DFT results

compound, space group, method, remark, magnetic moment [μB per formula unit]
ScBO2Se, Cmc21, r2SCAN+rVV10, -, 0.00
Mg3Se2S, Cc, r2SCAN meta-GGA, -, 0.00
SrCo2Br6, C2/c, r2SCAN+U+rVV10, -, 0.00
Co2Pt3Ni4, C2/m, r2SCAN+rVV10, -, 8.28
WVO4, Cmmm, DFT (PBE), -, 2.12
Sr2CrHfO6, Fm-3m, DFT-LDA, another spin order may be lower, 2.0
BaAg2Ga, R-3m, r2SCAN meta-GGA, -, 0.00
Hf2AuSb3, P-4m2, r2SCAN meta-GGA, -, 0.00
KNa2Ba2H5Br2, I4/mmm, r2SCAN meta-GGA, -, 0.00
CsSiPTe, C2/m, r2SCAN+rVV10, -, 0.00
LiMnTiO4, P4322, r2SCAN+U, -, 0.00
TlWBr6, C2/c, r2SCAN+U+rVV10, -, 0.00
ZrSnSe4, P-3m1, r2SCAN meta-GGA, -, 0.00
LaScNi17, R3m, r2SCAN meta-GGA, -, 8.86
Ca6NiP4, P63mc, r2SCAN meta-GGA, -, 0.00
FeNi3H, Pm-3m, r2SCAN meta-GGA, -, 4.89
CuMgTiO4, Imma, r2SCAN+U, -, 0.00
Al4CO4, I-4, r2SCAN meta-GGA, -, 0.00
KNbSi2O7, P4bm, r2SCAN meta-GGA, -, 0.00
Li5CdO3, P2/m, HSE06 hybrid DFT, -, 0.00
Ir4CoAl5, P4/mmm, HSE12s, other calculations of this phase find no net moment, 1.04
ZrRuSb, F-43m, r2SCAN+rVV10, -, 0.00
Bi3Th4PaO15, R3m, r2SCAN meta-GGA, -, 0.00
NiCr2O4, Fd-3m, DFT (PBEsol), -, 4.00
HfZrV2Se8, C2/m, rVV10, another spin order may be lower, 2.25
Mn2PAs, Pmn21, DFT (PBE), another spin order may be lower, 2.96
La2Fe3Ga14, I4mm, r2SCAN meta-GGA, -, 0.00
YScHfSe5, P21/c, r2SCAN+rVV10, -, 0.00
In2BiSb, I-42d, rev-vdW-DF2, -, 0.00
Cu2NiSn, Fm-3m, r2SCAN+rVV10, -, 0.00
AgHg, Pmma, r2SCAN meta-GGA, -, 0.00
HfTi2VO8, C222, DFT (PBEsol), another spin order may be lower, 0.99